Simulation summary

## MgPb2S2Se (I4/mmm)
DFT-PBEsol results
formation energy: -0.77 eV/atom

## L10 MnPd
DFT-r2SCAN results
rms displacement along one axis at 0 K (Mn): 0.043 Å
rms displacement along one axis at 0 K (Pd): 0.035 Å

## Eu2GeS4 (P21/m)
DFT-r2SCAN results
mean Bader basin volume (Eu): 20.4 Å³
mean Bader basin volume (Ge): 12.1 Å³
mean Bader basin volume (S): 29.4 Å³

## Ba2Fe2SiO7 (P21)
r2SCAN+U results
computed least direct gap: 2.98 eV

## Co2NiSi2 (R3m)
AM05 results
density of states within about 0.2 eV of the Fermi level: 0.479 states/eV per atom

## Ni9CuGe2 (P4/mmm)
DFT-r2SCAN results
colour CIELAB (L*): 85
colour CIELAB (a*): -1
colour CIELAB (b*): 2
colour CIELAB (C*): 2

## GaTiF6 (P-1)
DFT-HSE06 results
electronic permittivity: 2.23
refractive index: 1.49
birefringence: 0.016
reflectance below the gap: 0.039
electronic polarisability: 6.97 Å³ per formula unit

## (Al2O3)0.46(HfO2)0.234(ZrO2)0.234(SiO2)0.073 glass
r2SCAN+rVV10 results
remark: a learned potential made the glass
mean Born charge (Al): 2.92 e
mean Born charge (Hf): 4.67 e
mean Born charge (O): -2.07 e
mean Born charge (Si): 3.31 e
mean Born charge (Zr): 4.70 e